Simulation summary

GaSiAsS (space group P3m1)
functional: r²SCAN+rVV10
constant-volume heat capacity at 50 K: 21.6 J/(mol K)
constant-volume heat capacity at 100 K: 47.2 J/(mol K)
constant-volume heat capacity at 200 K: 76.4 J/(mol K)
constant-volume heat capacity at 298 K: 87.6 J/(mol K)
constant-volume heat capacity at 600 K: 96.4 J/(mol K)
constant-volume heat capacity at 1000 K: 98.4 J/(mol K)

MgHf2Ir2 (space group P4/mbm)
functional: r²SCAN
E_hull: 56 meV per atom
E_coh per atom: 6.52 eV per atom
density of states at the Fermi level: 0.53 per eV per atom
γ_band: 6.20 mJ/(mol K²)
ρ_calc: 13.64 g/cc
heat of formation with spin-orbit effects included: -0.788 eV per atom

Ca3Ru4Sn4 (space group I-43m)
functional: r²SCAN
E_hull: 73 meV per atom
E_coh per atom: 4.41 eV per atom
density of states at the Fermi level: 0.66 per eV per atom
γ_band: 17.2 mJ/(mol K²)
ρ_calc: 6.51 g/cc
heat of formation with spin-orbit effects included: -0.362 eV per atom

RbAlSe2 (space group Fddd)
functional: r²SCAN+rVV10
constant-volume heat capacity at 50 K: 45.6 J/(mol K)
constant-volume heat capacity at 100 K: 67.6 J/(mol K)
constant-volume heat capacity at 200 K: 86.0 J/(mol K)
constant-volume heat capacity at 298 K: 92.8 J/(mol K)
constant-volume heat capacity at 600 K: 98.0 J/(mol K)
constant-volume heat capacity at 1000 K: 99.2 J/(mol K)

Nb3Te2 (space group I4/mmm)
functional: r²SCAN+rVV10
constant-volume heat capacity at 50 K: 39.5 J/(mol K)
constant-volume heat capacity at 100 K: 85.0 J/(mol K)
constant-volume heat capacity at 200 K: 112.5 J/(mol K)
constant-volume heat capacity at 298 K: 119.0 J/(mol K)
constant-volume heat capacity at 600 K: 123.0 J/(mol K)
constant-volume heat capacity at 1000 K: 124.0 J/(mol K)

Ca4Y3S8 (space group C2/m)
functional: r²SCAN
E_hull: 51 meV per atom
E_coh per atom: 5.33 eV per atom
density of states at the Fermi level: 0.16 per eV per atom
γ_band: 5.9 mJ/(mol K²)
ρ_calc: 3.24 g/cc

V4Ga3Al (space group Pm)
functional: r²SCAN
E_coh per atom: 4.12 eV per atom
density of states at the Fermi level: 0.34 per eV per atom
γ_band: 6.48 mJ/(mol K²)
ρ_calc: 6.30 g/cc

Ba8Au5F (space group I-4)
functional: r²SCAN
E_hull: 95 meV per atom
E_coh per atom: 3.39 eV per atom
density of states at the Fermi level: 0.67 per eV per atom
γ_band: 22.3 mJ/(mol K²)
ρ_calc: 5.93 g/cc
heat of formation with spin-orbit effects included: -0.935 eV per atom

GeIr2O7 (space group P42/mnm)
functional: PET-OMat, harmonic, on a structure that the potential relaxed and DFT didn't
ω_upper/ω_lower of the lowest phonon gap (MLIP, 1 if none): 1.16
zero-point energy from a machine-learned potential: 74.0 meV per atom
vibrational contribution to the entropy at T = 298 K (ML potential): 169 J/(mol K)

Ti2AuB2 (space group Cmmm)
functional: PBEsol+DMFT
γ: 4.715 mJ/(mol K²)

ZrNi2Si2 (space group I4/mmm)
functional: r²SCAN
E_hull: 0.0 meV per atom
E_coh per atom: 5.71 eV per atom
density of states at the Fermi level: 0.51 per eV per atom
γ_band: 6.00 mJ/(mol K²)
ρ_calc: 6.48 g/cc

WPt2Zn (space group P4/mmm)
functional: r²SCAN
E_hull: 37 meV per atom
E_coh per atom: 5.61 eV per atom
density of states at the Fermi level: 0.48 per eV per atom
γ_band: 4.52 mJ/(mol K²)
ρ_calc: 17.96 g/cc
heat of formation with spin-orbit effects included: -0.385 eV per atom

ScPdZnGa (space group F-43m)
functional: r²SCAN
E_hull: 93 meV per atom
E_coh per atom: 3.73 eV per atom
density of states at the Fermi level: 0.36 per eV per atom
γ_band: 3.44 mJ/(mol K²)
ρ_calc: 7.48 g/cc

CrZn8 (space group I4/mmm)
functional: r²SCAN
E_hull: 46 meV per atom
E_coh per atom: 1.69 eV per atom
density of states at the Fermi level: 0.25 per eV per atom
γ_band: 5.22 mJ/(mol K²)
ρ_calc: 7.50 g/cc

BaZrPd2Sb2 (space group P-3m1)
functional: PBEsol+DMFT
γ: 5.022 mJ/(mol K²)

Hf3FeIr2 (space group Cmmm)
functional: r²SCAN
E_hull: 49 meV per atom
E_coh per atom: 7.08 eV per atom
density of states at the Fermi level: 0.56 per eV per atom
γ_band: 7.98 mJ/(mol K²)
ρ_calc: 15.96 g/cc
heat of formation with spin-orbit effects included: -0.751 eV per atom